Rh$_4$Zn$_2$SnSi (space group P4/mmm)
functional: r2SCAN meta-GGA
formation energy: -0.61 eV atom⁻¹

RbLiScF5 (space group C2/c)
functional: r2SCAN meta-GGA
formation energy: -3.69 eV atom⁻¹

RbAgO$_2$ (space group C2/c)
functional: DFT-LDA
formation energy: -0.93 eV atom⁻¹

Ba$_3$WO$_5$Br$_2$ (space group Cmcm)
functional: r2SCAN meta-GGA
formation energy: -2.86 eV atom⁻¹

Sc$_2$HfO$_4$S (space group R$\bar{3}$m)
functional: r2SCAN meta-GGA
formation energy: -3.47 eV atom⁻¹

LaYZn2Ga2 (space group P-3m1)
functional: rSCAN
remark: doubtful: it includes the strain energy of another functional's geometry
formation energy: -0.65 eV atom⁻¹

Ge$_3$As$_2$P (space group C2/m)
functional: HSE06 hybrid DFT
formation energy: -0.05 eV atom⁻¹

PbGa$_2$ (space group I4/mmm)
functional: PET-OMat-S (machine-learned potential)
formation energy: 0.06 eV atom⁻¹

Ba$_2$GaIrO$_6$ (space group Fm$\bar{3}$m)
functional: r2SCAN meta-GGA
formation energy: -2.09 eV atom⁻¹

Cs$_2$PdSe$_2$ (space group Immm)
functional: SCAN
formation energy: -1.05 eV atom⁻¹

CaIn2S4 (space group Cccm)
functional: r2SCAN meta-GGA
formation energy: -1.21 eV atom⁻¹

C$_7$H$_{14}$ClNO$_2$ (space group P2$_1$/m)
functional: r²SCAN+rVV10
formation energy: -0.41 eV atom⁻¹

YIr$_2$Al$_3$ (space group P6/mmm)
functional: r2SCAN meta-GGA
formation energy: -0.91 eV atom⁻¹

La$_2$Pd$_6$Si (space group P$\bar{3}$m1)
functional: r2SCAN meta-GGA
formation energy: -0.86 eV atom⁻¹

TaNb$_3$Mo$_3$Al (space group R3)
functional: HSE06 hybrid DFT
remark: doubtful: it includes the strain energy of another functional's geometry
formation energy: -0.15 eV atom⁻¹

Li$_2$Ba$_4$Cd$_3$P$_6$ (space group Cmcm)
functional: r²SCAN+rVV10
formation energy: -0.98 eV atom⁻¹

Ti4Al (space group I4/m)
functional: optB88-vdW
formation energy: -0.18 eV atom⁻¹

HfZr$_2$Zn$_3$ (space group P4/mmm)
functional: r²SCAN+rVV10
formation energy: -0.30 eV atom⁻¹

Cu3Au-type La$_3$In (space group Pm$\bar{3}$m)
functional: DFT (PBEsol)
formation energy: -0.33 eV atom⁻¹

Be$_4$Te$_3$Se (space group I$\bar{4}$2m)
functional: r²SCAN+rVV10
formation energy: -0.56 eV atom⁻¹

Sc3Ni7Si4 (space group C2/m)
functional: r2SCAN meta-GGA
formation energy: -0.74 eV atom⁻¹

ScBi$_2$Se$_4$ (space group R$\bar{3}$m)
functional: vdW-DF3-opt1
formation energy: -0.74 eV atom⁻¹

orthorhombic LaScO$_3$
functional: r²SCAN+rVV10
formation energy: -3.90 eV atom⁻¹

La$_2$HfCo (space group Pnma)
functional: r2SCAN meta-GGA
formation energy: 0.10 eV atom⁻¹

Ga3Al4P6N (space group R3m)
functional: r2SCAN meta-GGA
formation energy: -0.55 eV atom⁻¹

Hf$_5$CrN$_6$ (space group C2/m)
functional: vdW-DF2
remark: not the ground state; doubtful: it includes the strain energy of another functional's geometry
formation energy: -1.38 eV atom⁻¹

double perovskite Sr$_2$AlTaO$_6$ (space group Fm$\bar{3}$m)
functional: HSE06 hybrid DFT
formation energy: -3.17 eV atom⁻¹

La$_7$Co$_2$In$_3$ (space group Cmmm)
functional: r2SCAN meta-GGA
formation energy: -0.34 eV atom⁻¹

Sn$_3$In$_2$Se$_6$ (space group P$\bar{3}$1m)
functional: r2SCAN meta-GGA
formation energy: -0.47 eV atom⁻¹

Rb$_2$CuCl$_5$ (space group I4mm)
functional: r²SCAN+rVV10
formation energy: -1.49 eV atom⁻¹

Ta$_2$NbRu$_3$ (space group Pmma)
functional: r2SCAN meta-GGA
formation energy: -0.34 eV atom⁻¹

hexagonal Laves phase LaOs$_2$
functional: LAK
formation energy: -0.05 eV atom⁻¹